r2SCAN gives BaSrSn3 in Cmcm a volume of 36.1 Å³ per atom.
r²SCAN + SOC predicts that Bi8Se9 in R-3m (remark: The undoped crystal's own electrons and holes change the coefficient by 10 μV/K or more up to 10²⁰ per cm³ at 300 K, up to 10²⁰ at 600 K and up to 10²⁰ at 900 K, and the second set's often at heavier doping and lower temperature too. Those values, of which some even have their sign reversed, hang on the overlap, and on giving electrons and holes the same relaxation time. r2SCAN can close a real gap. HSE06 gives these bands no gap) has a undoped conductivity over relaxation time (a, 300 K) of 15 ×10¹⁸ per Ω m s, a undoped conductivity over relaxation time (a, 600 K) of 18 ×10¹⁸ per Ω m s and a undoped conductivity over relaxation time (a, 900 K) of 21 ×10¹⁸ per Ω m s.
r²SCAN+rVV10 gives TiSnSe3 in P21/m a mean Bader charge (Ti) of 1.69 e, a mean Bader charge (Sn) of 0.99 e and a mean Bader charge (Se) of -0.89 e.
r²SCAN with HSE06 band edges predicts that O_{S} in AuAsOS in P21 (Wyckoff position 2a at (0.22, 0.2, 0.81), chemical potentials most favourable to the defect) has a formation energy with Fermi level at valence band top (charge 0) of 1.11 eV, a formation energy with Fermi level at valence band top (charge -1) of 4.07 eV and a formation energy with Fermi level at valence band top (charge -2) of 5.37 eV.
r2SCAN gives U2N2S in P-3m1 a reflectance (450 nm) of 24 %, a reflectance (550 nm) of 23 %, a reflectance (633 nm) of 31 % and a reflectance (650 nm) of 33 %.
SevenNet-l3i5 (machine-learned potential) gives AlMo5 in Cmmm a formation energy of -0.07 eV per atom.
HSE06 + SOC predicts that p-type carriers in KLi6TaO6 in R-3m has a highest power factor over relaxation time (300 K) of 7.3 ×10¹⁰ W/(m K² s), a highest power factor over relaxation time (600 K) of 27 ×10¹⁰ W/(m K² s) and a highest power factor over relaxation time (900 K) of 41 ×10¹⁰ W/(m K² s).
HSE06 predicts that MgIn2Te2Se2 in C2 has a theoretical band gap of 1.90 eV.
r2SCAN predicts that Mg2Sn5 in Pmmn has an absorption of a small sphere in water (400 to 700 nm) of 7.2 μm²/μm³ and an absorption of a small sphere in water (700 to 1350 nm) of 1.9 μm²/μm³.
HSE06 gives a random alloy of Ag0.375Cu0.625InSe2 in I-42d a theoretical band gap of 0.82 eV.
r²SCAN+rVV10 gives AgMgIn2Te4 in Fmm2 a unscreened plasma energy of free electrons of 2.80 eV, a least unscreened plasma energy over polarisations of 1.06 eV, a lowest plasmon of 1.42 eV, an interband onset of 1.50 eV, a width of clear window above plasmon of 0.08 eV and a sunlight absorbed by an opaque piece of 69 %.
r2SCAN predicts that CsPO3 in Pnma has an electron mass (along c) of 0.43 m_e, an electron mass (along a) of 0.49 m_e and an electron mass (along b) of 0.53 m_e.
r2SCAN predicts that Ca2GaSn4 in I4/mmm has a quadrupole coupling size (Ga) of 20.2 MHz, a highest NQR line (Ga) of 10.1 MHz, a field gradient Vzz (Sn) of -12.9 ×10²¹ V/m² and a field gradient's asymmetry (Sn) of 1.
r2SCAN gives Sr6CaBi2F10 in I4/mmm a contrast of the reflectance between polarisations at 633 nm of 73 points, a mean ε2 of the transitions between bands from 800 to 2500 nm of 0.1, a mean absorption of a small sphere in water from 700 to 1350 nm of 43.1 μm² per μm³ and a mean absorption of a small sphere in water from 400 to 700 nm of 4.6 μm² per μm³.
Tersoff (force field) gives GeSi7 in P-43m (+1.2% [111] uniaxial strain) a volume of 20.5 Å³ per atom.
r2SCAN gives La4PdAgAu2 in R-3m a wavelength (dip in reflectance) of 700 nm and a reflectance (dip in reflectance) of 50 %.
r²SCAN+rVV10 shifted to the HSE06 gap gives CsNa2PuCl6 in R3 a refractive index at long wavelengths of 1.61, an electronic permittivity of 2.59, a refractive index at 589 nm of 1.63, a birefringence at long wavelengths of 0.007, a birefringence at 589 nm of 0.008 and a Abbe number of 55.
r2SCAN predicts that Ba2IrZn2 in C2/m has a plasma frequency of 2.45 eV, a rms Fermi velocity of 3.60 ×10⁵ m/s, a resistivity times mean free path of 33.1 ×10⁻¹⁶ Ω m², a lowest plasma frequency of 2.19 eV, a highest plasma frequency of 2.71 eV and a resistivity times mean free path along best axis of 28.2 ×10⁻¹⁶ Ω m².
r²SCAN with HSE06 band edges predicts that Zr_{La} in lanthanum orthoarsenate (LaAsO4) in I41/a (defect formation energy minimized over growth conditions) (remark: further charges may be stable) has a formation energy with Fermi level in mid gap of 1.25 eV.
r²SCAN+U predicts that BaVOF4 in Pca21 has an energy above hull of 0.0 meV/atom and a density of 4.81 g/cm³.
r2SCAN predicts that TiMn3Co4 in Im-3m has a log moment slope with log volume of 0.54 and a hydrostatic bulk modulus of 186 GPa.
r²SCAN+U gives KNaNpO3 in P21/m an energy above hull of 69 meV/atom and a density of 5.83 g/cm³.
r2SCAN gives MgRh4Zn2Sn in P4/mmm a states at Fermi level with spin-orbit coupling of 0.30 per eV per atom.
r2SCAN gives Zr6Bi2Sb in P-62m an interband ε2 (0.5 eV) of 41, an interband ε2 (0.75 eV) of 38, an interband ε2 (1 eV) of 33, an interband ε2 (1.25 eV) of 36, an interband ε2 (1.5 eV) of 31 and an interband ε2 (2 eV) of 20.